First-principles data

monoclinic KHBr4 (#8) by r2SCAN meta-GGA → net magnetic moment 0.00 μB/formula unit
Cs3NaAu4 (Pmmn) by r2SCAN meta-GGA → magnetic moment per formula unit 0.00 μB
rhombohedral PbLaMgOsO6 (#146) by r2SCAN meta-GGA → net magnetic moment 0.00 μB per formula unit
Fe5Al3 (Pmmm) by r2SCAN meta-GGA → magnetic moment per formula unit 11.96 μB
orthorhombic SrCuIn intermetallic (#62) by r2SCAN meta-GGA → total magnetic moment per formula unit 0.00 μB
Na2VS2F (C2/m) by DFT (PBEsol) → total spin moment 0.00 μB/formula unit
rhombohedral FeCo intermetallic (#166) by DFT-LDA → magnetic moment 4.16 μB/formula unit
PdIrO4 (P2/m) by r2SCAN meta-GGA → magnetic moment 0.00 μB/formula unit
D019 Fe3Sn by AM05 → total spin moment 6.58 μB per formula unit
trigonal zinc gold gallium oxide (Zn2AuGaO4) (#156) by r2SCAN meta-GGA → total spin moment 0.00 μB per formula unit
orthorhombic Hf4Fe4Cu2Rh2AlIn3 (#42) by DFT (PBEsol) → magnetic moment 0.00 μB per formula unit
cubic CrMn2Fe intermetallic (#225) by vdW-DF-C09 (remark: doubtful) → total spin moment 4.41 μB/formula unit
CoPd3Ni4 (I4/mmm) by DFT (PBEsol) → magnetic moment 5.65 μB/formula unit
rhombohedral sodium bismuth sulfide (NaBiS2) (#166) by r2SCAN meta-GGA → total magnetic moment 0.00 μB per formula unit
TiMnCo4 (F-43m) by LDA (VWN) → total spin moment per formula unit 7.35 μB
monoclinic cerium zirconium palladium antimonide (CeZrPd2Sb2) (#12) by PBEsol+SOC → total spin moment 0.00 μB/formula unit
trigonal WVS3Se (#156) by HSE06 hybrid DFT (remark: another spin order may be lower) → total spin moment 1.00 μB/formula unit
tetragonal uranium nickel silicide (UNi2Si3) (#139) by r2SCAN meta-GGA → magnetic moment 0.00 μB per formula unit
orthorhombic erbium rhenium boride (ErReB4) (#55) by r2SCAN meta-GGA (remark: 4f moments left out) → total spin moment 0.00 μB/formula unit
trigonal HgAsO3 (#162) by HSE06+D3 → net magnetic moment 0.00 μB per formula unit
monoclinic rubidium calcium scandium sulfide (RbCaScS3) (#11) by r²SCAN+rVV10 → total spin moment per formula unit 0.00 μB
rhombohedral palladium titanium sulfide (PdTi15S32) (#160) by r2SCAN meta-GGA → total magnetic moment 0.00 μB per formula unit
cubic manganese nickel arsenide (MnNiAs) (#216) by DFT-LDA → net moment per formula unit 4.00 μB
monoclinic scandium titanium carbide (Sc4Ti2C5) (#12) by r2SCAN meta-GGA → magnetic moment 0.00 μB/formula unit
monoclinic Fe3Co2Pd intermetallic (#10) by SCAN+rVV10 (remark: another spin order may be lower) → net moment m per formula unit 12.89 μB
tetragonal CsSiBS4 (#82) by r2SCAN meta-GGA → magnetic moment per formula unit 0.00 μB
tetragonal Fe8In intermetallic (#139) by mBEEF (remark: another spin order may be lower) → net moment 21.09 μB/formula unit
tetragonal strontium rhodium beryllium silicide (SrRh2BeSi) (#107) by r2SCAN meta-GGA → magnetic moment 0.00 μB/formula unit
tetragonal MgMn2Rh3 intermetallic (#123) by r2SCAN meta-GGA (remark: other calculations of this phase find no net moment) → total magnetic moment 8.12 μB/formula unit
orthorhombic ScOF (#59) by HSE06+D3 → total magnetic moment 0.00 μB/formula unit
orthorhombic Ag3AsS4 (#31) by HSE06 hybrid DFT → magnetic moment 0.00 μB per formula unit
cubic HfCo4Cu intermetallic (#216) by r2SCAN meta-GGA → net moment per formula unit 5.80 μB